With hybrid DFT (HSE06), we obtain for strontium calcium bismuth selenide (Sr₂Ca₂Bi₂Se) [I4/mmm] (at 2 GPa) a strong optical absorption onset E_onset at 10 μm⁻¹ of 1.613 eV, a reflectance at 589 nm of 36.53 %, a real refractive index (589 nm) of 3.771, an optical extinction coefficient at a wavelength of 589 nm of 1.002, a real refractive index (193 nm) of 0.983 and an optical extinction coefficient at a wavelength of 193 nm of 1.567.

Calculations on lead hafnium zirconium oxide (Pb₂Hf₂ZrO₈) [C2/m] (at 10 GPa) with DFT (r2SCAN) yield a strong optical absorption onset E_onset at 10 μm⁻¹ of 4.231 eV, a reflectance at 589 nm of 14.97 %, a real refractive index (589 nm) of 2.262, an optical extinction coefficient at a wavelength of 589 nm of 0.000, a real refractive index (193 nm) of 2.646 and an optical extinction coefficient at a wavelength of 193 nm of 1.267.